[PBEsol on HSE06 bands with spin–orbit coupling] γ-InSe (R3m), electrons (remark: The mobility isn't shown to be converged with the carriers' mesh of wavevectors): drift mobility μ_d at T = 300 K = 1300 cm²/(V s), weighted mobility (T = 300 K) = 56 cm²/(V s), diffusivity at 300 K = 34 cm²/s, transport lifetime τ_tr at 300 K = 95 fs, transport effective mass at 300 K = 0.13 m_0, all-valley density-of-states mass m_DOS at 300 K = 0.13 m_0
[PBEsol on HSE06 bands] gallium(III) nitride, electrons as charge carriers: drift mobility μ_d at T = 300 K = 1800 cm²/(V s), weighted mobility (T = 300 K) = 160 cm²/(V s), diffusivity at 300 K = 47 cm²/s, transport lifetime τ_tr at 300 K = 210 fs, relative contribution of the acoustic branches to electrical resistivity (nearest 5%) = 15, transport effective mass at 300 K = 0.21 m_0